SnVCl6 [No. 163] / r²SCAN+U+rVV10 / basal-plane hole effective mass 12 m_e / hole effective mass along c 29 m_e
Ca2YTaN4 [No. 10] / r²SCAN / hole eff. mass (b direction) 0.32 m_e / hole effective mass at 4° from the normal to the bc plane 0.58 m_e / hole effective mass at 4 degrees from the crystallographic c direction 0.93 m_e